## half-Heusler AuLiSb
r²SCAN results
transparency bandwidth above the lowest plasmon energy: 0.00 eV
width of the photon-energy range with indefinite permittivity: 0.00 eV
CIELAB chroma C*_ab: 56
L*: 77
a* (redness/greenness): 11
b*: 55

## Ca3In2N4 [C2/c]
DD-RSH-CAM with spin-orbit coupling results
calculated E_g^dir − E_g (DD-RSH-CAM): 0.00 eV

## LiAsTe₂ [No. 9]
r2SCAN+rVV10 results
calculated band-gap energy: 0.35 eV

## Zr₂Ge₂SbTe [No. 129]
r²SCAN results
density ρ: 7.16 g/cc
formation energy with respect to competing phases: -3 meV per atom
cohesive energy: 4.77 eV per atom
DOS at the Fermi level: 0.22 per eV per atom

## alpha-gallium(III) nitride, -3% uniaxial strain along [0001]
GGA-PBEsol results
average lateral strain: 0.642 %

## TlAgCdSe₂ (thallium silver cadmium selenide) [No. 160]
r2SCAN+rVV10 results
density ρ: 7.17 g/cc
cohesive energy: 2.87 eV per atom

## intermetallic La₂LuMg [No. 225]
r²SCAN results
density ρ: 6.16 g/cc
cohesive energy: 3.48 eV per atom
DOS at the Fermi level: 0.861 per eV per atom

## FeKSiO₄ [No. 82]
r2SCAN+U results
density ρ: 2.70 g/cc

## Cs₃CuRhO₅ (cesium copper rhodium oxide) [No. 12]
GGA-PBEsol results
density ρ: 4.50 g/cc

## CsPd₂AuS₄ (cesium palladium gold sulfide) [No. 12]
r2SCAN+rVV10 results
calculated band-gap energy: 0.87 eV

## crystal of silicon grown at 775 °C with boron impurities at a density of 10^20.02 cm⁻³
VASP (PBEsol) results
base-10 logarithm of the hole concentration per cm³: 20.02
supersaturation Δμ: 0.184 eV

## cubic Laves phase Zn₂Hf, +1.6% biaxial strain in the (001) plane, other dimensions held
GGA-PBEsol results
ρ(300 K): 73.7 μΩ-cm